First-principles data

Calculations on Fe7Ir (No. 123) with DFT (PBEsol) yield a current weighted mean free path at 300 K of 7.8 nm and a currents spin polarisation towards the majority of -20 %.
With DFT (PBEsol), we obtain for TiMnAs2 (No. 164) a current weighted mean free path at 300 K of 4.4 nm and a currents spin polarisation towards the majority of 30 %.